Calculated properties

Q: What does SCAN+rVV10 give for Fe3In4 [C2/m]?
A: The magnetization M is 0.00 μ_B/atom.

Task: estimate the r²SCAN result for K2PtPuO6 [Fm-3m].
Answer: magnetization M 0.20 μ_B/atom

Task: estimate the LAK result for Ta2Al5Co [Cmmm] (remark: not the ground state).
Answer: magnetization M 0.39 μ_B/atom

Q: What does r2SCAN+U give for monoclinic Li2Co(SO4)2?
A: The magnetization M is 0.00 μ_B/atom.

Task: estimate the r²SCAN result for CuReF6 [P-1].
Answer: magnetization M 0.00 μ_B/atom

Q: What does PBEsol give for Rh6FeIr [P-6m2] (1/1 SL)?
A: The magnetization M is 0.51 μ_B/atom.

Task: estimate the HSE06 result for InGaAlVAs4 [Pm] (+1.6% uniaxial deformation along [100]).
Answer: magnetization M 0.25 μ_B/atom

Q: What does r2SCAN+rVV10 give for Zn4In2O7 [P63/mmc]?
A: The magnetization M is 0.00 μ_B/atom.

Q: What does r²SCAN give for Ba3In2Ge4 [P31m]?
A: The magnetization M is 0.00 μ_B/atom.

Task: estimate the r²SCAN result for Sr2CaCu4O8 [Cmmm].
Answer: magnetization M 0.00 μ_B/atom

Task: estimate the r²SCAN result for SbSe2 [C2/m].
Answer: magnetization M 0.00 μ_B/atom

Task: estimate the r2SCAN+U result for Rb2CuPu3O12 [P-1].
Answer: magnetization M 0.17 μ_B/atom

Q: What does PBEsol give for Mn3P4 [Immm]?
A: The magnetization M is 0.56 μ_B/atom.

Task: estimate the r2SCAN+U result for Ca2Fe2O5 [Pnma].
Answer: magnetization M 0.00 μ_B/atom

Task: estimate the r2SCAN+rVV10 result for Tl3Ca2NpTe6 [C2/m].
Answer: magnetization M 0.00 μ_B/atom

Q: What does r2SCAN+U give for NaAc2WO6 [R-3]?
A: The magnetization M is 0.10 μ_B/atom.